Computed values

1. C$_{16}$H$_{38}$Cl$_2$CuN$_6$O$_8$ in P$\bar{1}$, no. 2: r2SCAN+rVV10 principal EFG component V$_{zz}$ at the Cu site -3.02 ×10²¹ V/m², Cu-site field-gradient asymmetry parameter 0.24, unsigned quadrupole coupling constant (QCC) of Cu 16.0 MHz, highest NQR transition frequency for Cu 8.10 MHz, principal EFG component V$_{zz}$ at the Cl site -0.50 ×10²¹ V/m², Cl-site field-gradient asymmetry parameter 0.69